Calculated properties

Crystal, Space group, Method, Result
F64H16Na16Pt7Sn, "C2/m, No. 12", r2SCAN, volume of the conventional unit cell (Z = 2) 2380 Å³
TiNbMoSi6, P2, optPBE-vdW, cell volume V (9 atoms) 129.3 Å³; volume per atom 14.37 Å³